Calculated properties

[r²SCAN] RbZn4InSb4 in I4: net magnetisation = 0.00 μB per formula unit
[r²SCAN] SrP in P-62m: magnetic moment per formula unit = 0.00 μB
[r²SCAN+rVV10] Cs3Cu2Br5 in Pnma: total magnetic moment = 0.00 μB/formula unit
[r²SCAN+U+rVV10] Mn2VO9 in P2_1: magnetic moment = 0.00 μB per formula unit
[r²SCAN+rVV10] TlAuBr4 in I4/mcm: net moment per formula unit = 0.00 μB
[r²SCAN] TaAu4 in I4/m: magnetic moment = 0.00 μB per formula unit
[r²SCAN+rVV10] CuMn2Se3 in Cmc2_1: net magnetisation = 9.0 μB per formula unit
[r²SCAN+U] NaBaCr2F9 in P2_1/c: net moment per formula unit = 0.00 μB
[r²SCAN+rVV10] NpTe3 in Cmcm: magnetic moment = 0.00 μB/formula unit
[r²SCANh] Ca4ZrN4 in I4/m: net moment per formula unit = 0.00 μB
[mBEEF] YbCr2Si2 in I4/mmm (remark: 4f moments left out): magnetic moment per formula unit = 0.24 μB
[PBE] MnSiO2(OH)2 in P2_1: total magnetic moment = 0.00 μB per formula unit
[HSE06] ScAlCO in P6_3mc: total magnetic moment = 0.00 μB per formula unit
[r²SCAN+rVV10] YSnI in Pmmn: magnetic moment = 0.00 μB per formula unit
[PBE] GdMgPt2 in P63/mmc: net moment per formula unit = 0.00 μB
[HSE06] UAgCu4 in F-43m (remark: not the ground state): total magnetic moment = 2.32 μB per formula unit
[r²SCAN+rVV10] GaUI6 in C2/m: net magnetisation = 0.00 μB per formula unit
[r²SCAN] SrNiIr in Imma: magnetic moment = 0.32 μB/formula unit
[r²SCAN+U] Ta2VO6 in P4_2/mnm: net moment = 0.00 μB/formula unit
[r²SCAN] GdB in Cmcm: net magnetisation = 0.00 μB per formula unit
[r²SCAN] CuAlTeS in Cc: net magnetisation = 0.00 μB per formula unit
[r²SCAN+U] ZnPtCrO3 in Cm (remark: the magnetic order is undecided): net moment = 2.83 μB/formula unit
[HSE03] W3VS6Se2 in P3m1 (remark: another spin order may be lower): net magnetisation = 1.00 μB per formula unit
[HSEsol] MgAl2Te4 in I-4: net magnetic moment = 0.00 μB per formula unit
[r²SCAN+rVV10] C22H16CoN14S2 in P-1: magnetic moment per formula unit = 3.00 μB
[MS0] TlFeCl6 in R-3 (remark: other calculations of this phase find no net moment): net magnetic moment per f.u. = 5.00 μB
[r²SCAN+rVV10] Ag2TcCl6 in R-3: magnetic moment = 0.00 μB/formula unit
[r²SCAN] Ba2LuIrO6 in Fm-3m: total magnetic moment = 2.0 μB/formula unit
[PW91+U] InSbNi2O6 in R3: net magnetic moment = 0.00 μB per formula unit
[r²SCAN+U] RbCr2SnO8 in C2/m: total spin moment = 1.00 μB/formula unit
[PBEsol] FeMoAl in P-3m1 (remark: not the ground state): net moment = 1.66 μB/formula unit
[HSE06] Co4RhNiAl6 in Imm2 (remark: another spin order may be lower): net magnetic moment = 3.52 μB per formula unit